Simulation summary

diamond (carbon), substitutional P next to substitutional Sn by hybrid DFT (HSE06) → binding energy (Fermi energy at the valence band edge, > 0 is attractive) -2.58 eV, binding energy (Fermi energy at mid-gap, > 0 is attractive) -2.58 eV, binding energy (neutral defects, > 0 is attractive) -2.00 eV
Mg2Cu3Al2 in R-3m by DFT (r2SCAN) → average QTAIM atomic volume of Mg 7.2 Å^3, average QTAIM atomic volume of Cu 24.4 Å^3, average QTAIM atomic volume of Al 10.6 Å^3
HfZrAg in #107 by DFT (r2SCAN) (remark: metallic, and in good metals electrons carry most of the heat) → electronic thermal conductivity κe at room temperature estimated using the Wiedemann-Franz law 35 W/m-K, bulk modulus divided by modulus of rigidity 2.27, longitudinal elastic wave velocity (vl) 4.24 km s⁻¹, transverse sound velocity 2.24 km s⁻¹, Debye sound velocity vD 2.50 km s⁻¹, Debye temperature 270 K, minimum lattice thermal conductivity κ_min 0.64 W/m-K
Mg3Y in #221 by DFT-LDA → lowest optical phonon frequency at Γ (imaginary shown as negative) 163.1 cm-1
ScRu6As4 in #187 by DFT (r2SCAN) → elastic stiffness C11 360 GPa, elastic stiffness C12 152 GPa, elastic stiffness C13 168 GPa, elastic stiffness C33 307 GPa, elastic stiffness C44 98.8 GPa
Zr3CoGa3 in #12 by DFT (r2SCAN) (remark: metallic, and in good metals electrons carry most of the heat) → bulk modulus divided by modulus of rigidity 1.69, longitudinal elastic wave velocity (vl) 5.52 km s⁻¹, transverse sound velocity 3.17 km s⁻¹, Debye sound velocity vD 3.53 km s⁻¹, Debye temperature 401 K, minimum lattice thermal conductivity κ_min 0.97 W/m-K
Mo3N2 in #167, (10-11) facet, t_film = 8.3 Å by DFT (r2SCAN) → WF 4.0 eV
Hf3RuAl3Ge2 in #189 by DFT (r2SCAN) → average volume per atom 17 A^3/atom
SrMn4F12 in #229 by r2SCAN+U → μ0M 0.82 T, spin polarization ratio at the Fermi level 100 %
CaMgPd2Al2 in P-3m1 by DFT (PBEsol) → lowest optical phonon frequency at Γ (imaginary shown as negative) 82.95 cm-1, phonon-limited in-plane resistivity ρab at room temperature 10.76 micro-ohm cm, phonon-limited electrical resistivity ρc at room temperature 42.21 micro-ohm cm, electron-phonon mass enhancement parameter λ 0.584, 300 K electron mean free path 8.610 nm
K2Co(CO3)2·4H2O in #14, calculated at 300 K by r2SCAN+U+rVV10 → cubic-to-harmonic force ratio in percent at classical thermal displacements 17
anosovite-type tantalum(V) nitride, P dopant on a Ta site, Wyck. 8f, x/a = 0, y/b = 0.13, z/c = 0.56 by r2SCAN with HSE06 band edges → N_unpaired (q = +4) 0.00, N_unpaired (q = +3) 1, N_unpaired (q = +2) 0.00, N_unpaired (q = 0) 0.00